First-principles data

| Formula | Space group | Functional | Result |
|---|---|---|---|
| La3Ag4Zn4 | Immm | r2SCAN | Zn 3d PDOS per atom integrated over occupied states 10; occupied Zn 3d band centre relative to EF -7.42 eV |
| rhombohedral CInZr₆ | R-3, rhombohedral | r2SCAN | C 2p PDOS per atom integrated over occupied states 3.3; occupied C 2p band centre relative to EF -3.50 eV |
| orthorhombic FeIrMn₂P₂ | Pmc2₁, orthorhombic | r2SCAN | P 3p PDOS per atom integrated over occupied states 3.8; occupied P 3p band centre relative to EF -5.82 eV |
| tetragonal FeGe₂PdY | I-4m2, tetragonal | r2SCAN | Y 4d PDOS per atom integrated over occupied states 2.1; occupied Y 4d band centre relative to EF -2.66 eV; Fe 3d PDOS per atom integrated over occupied states 6.7; occupied Fe 3d band centre relative to EF -2.79 eV; Pd 4d PDOS per atom integrated over occupied states 9.3; occupied Pd 4d band centre relative to EF -3.85 eV |
| hexagonal LuN₇Si₄Sr | P6₃mc, hexagonal | r2SCAN | N 2p PDOS per atom integrated over occupied states 4.5; occupied N 2p band center relative to the valence band maximum -3.43 eV |
| orthorhombic HfPd₆Ti₅ | Cmmm, orthorhombic | r2SCAN | Hf 5d PDOS per atom integrated over occupied states 3.0; occupied Hf 5d band centre relative to EF -2.63 eV; Ti 3d PDOS per atom integrated over occupied states 2.8; occupied Ti 3d band centre relative to EF -1.75 eV; Pd 4d PDOS per atom integrated over occupied states 9.2; occupied Pd 4d band centre relative to EF -3.85 eV |
| orthorhombic Cs₂NaSb₂Sc | Ibam, orthorhombic | r²SCAN+rVV10 | Cs 5p PDOS per atom integrated over occupied states 6.0; occupied Cs 5p band center relative to the valence band maximum -9.53 eV; Sc 3d PDOS per atom integrated over occupied states 1.6; occupied Sc 3d band center relative to the valence band maximum -1.08 eV; Sb 5s PDOS per atom integrated over occupied states 1.7; occupied Sb 5s band center relative to the valence band maximum -7.96 eV |
| Pd6AuIn2 | C2/m | r2SCAN | Pd 4d PDOS per atom integrated over occupied states 9.4; occupied Pd 4d band centre relative to EF -2.60 eV; Au 5d PDOS per atom integrated over occupied states 9.7; occupied Au 5d band centre relative to EF -4.44 eV; In 5s PDOS per atom integrated over occupied states 1.1; occupied In 5s band centre relative to EF -6.30 eV |
| orthorhombic CoLa₃ | Cmcm, orthorhombic | r2SCAN | La 5d PDOS per atom integrated over occupied states 2.3; occupied La 5d band centre relative to EF -1.36 eV; La 4f PDOS per atom integrated over occupied states 0.2; occupied La 4f band centre relative to EF -1.13 eV; Co 3d PDOS per atom integrated over occupied states 7.9; occupied Co 3d band centre relative to EF -1.54 eV |
| hexagonal Mg₃Pd₂Y₃Zn | P-62m, hexagonal | r2SCAN | Y 4d PDOS per atom integrated over occupied states 2.2; occupied Y 4d band centre relative to EF -1.84 eV; Pd 4d PDOS per atom integrated over occupied states 9.4; occupied Pd 4d band centre relative to EF -3.36 eV; Zn 3d PDOS per atom integrated over occupied states 10; occupied Zn 3d band centre relative to EF -7.54 eV |
| TlBaTaSe4 | P21/m | r²SCAN+rVV10 | Tl 6s PDOS per atom integrated over occupied states 2.0; occupied Tl 6s band center relative to the valence band maximum -3.99 eV; Tl 6p PDOS per atom integrated over occupied states 0.9; Ba 5p PDOS per atom integrated over occupied states 6.0; occupied Ba 5p band center relative to the valence band maximum -12.34 eV; Ta 5d PDOS per atom integrated over occupied states 3.7 |
| orthorhombic BaCINO | Pnma, orthorhombic | r2SCAN | N 2p PDOS per atom integrated over occupied states 3.9; occupied N 2p band center relative to the valence band maximum -2.50 eV; I 5p PDOS per atom integrated over occupied states 5.7; occupied I 5p band center relative to the valence band maximum -0.58 eV |